Calculated properties

r2SCAN+rVV10 run on In₅Pd (P4/mmm), +1.5% axial strain in the [110] direction finished: volume = 24.7 Å³/atom
r2SCAN+rVV10 run on C6H5N5 (P-1) finished: energy of formation = 0.08 eV/atom
DFT (r2SCAN) run on hexagonal diamond Si (P63/mmc), -1% biaxial strain in the (11-20) plane finished: energy relative to the unstrained cell = 2.905 meV/atom, mean in-plane stress, positive in tension = -2.334 GPa
r2SCAN+rVV10 run on Sr₃TeSe₂ (P-3m1), calculated at 300 K finished: median free path (heat carriers) = 28 nm, median speed (heat carriers) = 1.9 km/s, median lifetime (heat carriers) = 14 ps
DFT (r2SCAN) run on double perovskite TaScSr₂O₆ (P2₁/c) finished: elastic constant (C11) = 283 GPa, elastic constant (C12) = 109 GPa, elastic constant (C13) = 113 GPa, elastic constant (C22) = 284 GPa, elastic constant (C23) = 90.9 GPa, elastic constant (C33) = 290 GPa
GW (G0W0 from r2SCAN) run on sulvanite Cu3NbTe4 (P-43m) finished: calculated band gap = 1.51 eV
r2SCAN+rVV10 run on F-43m YNiBi(110) on F-43m TiPtSn(110) finished: work of separation = 3.42 J/m², shortest distance across = 2.48 Å, interface dipole = -0.93 eV
TASK run on K2Li4LaAcAs4 (C2/m), +1% biaxial strain in the (001) plane finished: calculated smallest direct gap = 1.967 eV
r2SCAN+U run on CuGaCrO4 (P4122) finished: energy above hull = 30 meV/atom, density = 5.79 g/cm³
hybrid DFT (HSE06) run on SnAgNi₂ (Ama2), at 4 GPa finished: density of states within about 0.2 eV of the Fermi level = 0.396 states/eV per atom
r2SCAN+rVV10 shifted to the HSE06 gap run on NpCl₃F (C2/m) finished: refractive index at long wavelengths = 1.91, electronic permittivity = 3.64, refractive index at 589 nm = 1.96, birefringence at long wavelengths = 0.075, birefringence at 589 nm = 0.092, Abbe number = 22
r2SCAN+DMFT at 600 K with a fixed double counting run on beta-MoB2 (R-3m) finished: magnetic ions' share of the states at the poorer edge of the gap by DMFT, taken as 0 if there is no gap or a wide band sets it = 0.00 %
DFT (r2SCAN) run on Ga₂RhZr₂ (P4/mbm) finished: unscreened plasma energy of free electrons = 3.04 eV, least unscreened plasma energy over polarisations = 2.68 eV, lowest plasmon = 15.54 eV, sunlight absorbed by an opaque piece = 47 %, daylight through a 10 nm film = 19 %, width of hyperbolic range = 0.00 eV
r2SCAN + SOC run on YNa₂CsCl₆ (R3) finished: valence spin splitting = 9 meV, valence spin splitting coefficient α = 0.06 eV Å, conduction spin splitting = 24 meV
r2SCAN+rVV10 run on La₄SiPSe₂ (P2/m) finished: field gradient Vzz (Si) = 0.29 ×10²¹ V/m², field gradient's asymmetry (Si) = 0.25, field gradient Vzz (P) = 0.61 ×10²¹ V/m², field gradient's asymmetry (P) = 0.55
DFT (r2SCAN) run on Ni₃Ca₄C₄N (C2/m) finished: electrons per atom (filled shells, Ni 3d) = 8.8, band centre from the Fermi level (filled shells, Ni 3d) = -2.38 eV, electrons per atom (filled shells, C 2p) = 3.3, band centre from the Fermi level (filled shells, C 2p) = -5.05 eV, electrons per atom (filled shells, N 2p) = 4.5, band centre from the Fermi level (filled shells, N 2p) = -5.94 eV